DFT results

r²SCAN+rVV10 gives Zn3(AsO4)2·8H2O (C2/m) (T/K = 300) an upper cut-off frequency enclosing 50% of the integrated spectral thermal conductivity κ(ω) of 65 cm^-1 and an upper cut-off frequency enclosing 90% of the integrated spectral thermal conductivity κ(ω) of 125 cm^-1.
r2SCAN gives CaCoSi2 (P2_1/m) an absolute value of eQV_zz/h at the cobalt nucleus of 37.5 MHz and a max. NQR freq. (Co) of 7.22 MHz.
r2SCAN gives Fe4Ni4PdS8 (F-43m) a second-order elastic constant C11 of 115 GPa, a second-order elastic constant C12 of 65.8 GPa and a second-order elastic constant C44 of 34.6 GPa.
r2SCAN predicts that LaGaSeS (Pm) has a ΔE_f of -1.63 eV per atom.
r²SCAN+SOC predicts that ordered PtSe0.5S0.5 (P-4m2) (remark: The undoped crystal's own electrons and holes change the coefficient by 10 μV/K or more up to 10¹⁹ per cm³ at 600 K and up to 10²⁰ at 900 K, and the second set's often at heavier doping and lower temperature too. Those values hang on the gap, and on giving electrons and holes the same relaxation time. r2SCAN usually makes a gap too narrow. HSE06 gives these bands a gap of 1.38 eV) has an intrinsic S_aa(300 K) of 288 μV K⁻¹, an intrinsic S_aa(600 K) of 116 μV K⁻¹, an intrinsic S_aa(900 K) of 58 μV K⁻¹, an undoped c-axis Seebeck coefficient at 300 K of -582 μV K⁻¹, an undoped c-axis Seebeck coefficient at 600 K of -183 μV K⁻¹ and an undoped c-axis Seebeck coefficient at 900 K of -129 μV K⁻¹.
PBEsol+DMFT gives B2 GaRh a maximum long-time d-shell magnetic moment in the paramagnetic phase of 0.061 μB, a largest instantaneous d-shell magnetic moment of 1.170 μB and a ratio of the quasiparticle effective mass to the band mass of 1.087.
r2SCAN gives orthorhombic perovskite AlO3Sc a ΔE_f of -3.57 eV per atom.
r2SCAN gives Ag3F12LiRb4 (Im-3m) a computed E_g of 0.21 eV.
r²SCAN+rVV10 predicts that AgSbS2 (Pnma) (at 300 K) has a lattice thermal conductivity along the a axis within a single 100 nm grain of 0.48 W/(m·K), a κ_L along b in a single 100 nm grain of 1.2 W/(m·K) and a lattice thermal conductivity along the c axis within a single 100 nm grain of 0.47 W/(m·K).
SevenNet-l3i5 (machine-learned potential) predicts that C3LuY3 (Cc) has a polycrystalline shear modulus in the Voigt-Reuss-Hill approximation of 33.52 GPa, a VRH Young's modulus of 90.81 GPa, a Hill-averaged Poisson ratio of 0.355, a longitudinal sound velocity v_l (polycrystalline) of 4.705 km s⁻¹, a transverse acoustic velocity v_T in polycrystalline form of 2.233 km s⁻¹ and a θ_D from the mean sound velocity of 291.7 K.
LDA predicts that La3Ni2S6 (I4/mmm) (+2.4% biaxial strain parallel to (001)) has a mean density of states in a window of roughly ±0.4 eV centred on E_F of 0.637 states/eV per atom.
r²SCAN and HSE06 gives IrO6PtSr (P312) a highest infrared-active longitudinal optical mode frequency of 672 cm^-1.
r²SCAN+rVV10 gives non-crystalline SiO1.38N0.41 (remark: a learned potential made the glass; the cells have voids; this method failed its lab check; its conductivities tend to be low) a harmonic (Allen-Feldman) thermal conductivity at 600 K of 1.25 W/(m·K).
r²SCAN+U, scaled to measurement predicts that CaN2Sn (R-3m) has a r²SCAN+U emission energy E_em of Mn²⁺ of 1.72 eV.
r2SCAN predicts that AgInRh2Sc4 (R-3m) (remark: metallic, and in good metals electrons carry most of the heat) has a ratio of bulk modulus to shear modulus of 3.57, a speed of longitudinal sound waves of 4.77 km s⁻¹, a transverse acoustic velocity of 2.15 km s⁻¹, an average speed of sound of 2.43 km s⁻¹, a θ_D of 272 K and a minimum phonon thermal conductivity of 0.72 W/(m·K).
r²SCAN with HSE06 band edges gives F on O's site in monoclinic Y2O3 (C2/m) (site 4i at 0.03 0 0.66, in the growth that favours it most) a formation energy in the +1 charge state with the Fermi level at the valence band maximum of -4.14 eV, a formation energy in the 0 charge state with the Fermi level at the valence band maximum of 1.11 eV and a formation energy in the -1 charge state with the Fermi level at the valence band maximum of 6.46 eV.
PET-OMat-S (machine-learned potential) gives InGa4Sb5 (Imm2) a ΔE_f of -0.13 eV per atom.
HSE06 gives electrons in HoCuPb (P63mc) a S (900 K, doping 1e+18 cm⁻³) of -26 μV K⁻¹, a S (900 K, doping 1e+19 cm⁻³) of -26 μV K⁻¹, a S (900 K, doping 1e+20 cm⁻³) of -27 μV K⁻¹ and a S (900 K, doping 1e+21 cm⁻³) of -30 μV K⁻¹.
r2SCAN gives Ca2Co3Au (R-3m) (+2% biaxial strain in the (10-10) plane) a net magnetization of 0.67 Bohr magnetons per atom.
r2SCAN predicts that MnSSeZn (R3m) has an E(VB) − E(VB−1) in the spin channel of the valence-band maximum of 0.14 eV.
r2SCAN gives Cs2HfWB2O9 (C2221) a volume per atom of 18.5 A^3/atom.
r2SCAN gives Al8Fe4Sm (I4/mmm) an imaginary part of the dielectric constant due to interband transitions at 0.5 eV of 58, an imaginary part of the dielectric constant due to interband transitions at 0.75 eV of 36, an imaginary part of the dielectric constant due to interband transitions at 1 eV of 31, an imaginary part of the dielectric constant due to interband transitions at 1.25 eV of 26, an imaginary part of the dielectric constant due to interband transitions at 1.5 eV of 23 and an imaginary part of the dielectric constant due to interband transitions at 2 eV of 18.
r²SCAN with HSE06 band edges predicts that the point defect I_Se in GePtSe (Pca2_1) (under the most favorable growth conditions for the defect) (remark: further charges may be stable) has a formation energy in the +1 charge state with the Fermi level at the valence band maximum of 1.04 eV and a formation energy in the 0 charge state with the Fermi level at the valence band maximum of 1.89 eV.
r²SCAN+rVV10 gives single-layer WSe2 supported on In(101) an unrelaxed work of separation W_sep of 0.396 J/m2, a vertical separation d_z at the interface of 3.36 Å, a WF of the contact of 3.92 eV and an E_vac(with sheet) − E_vac(without sheet) of 0.0659 eV.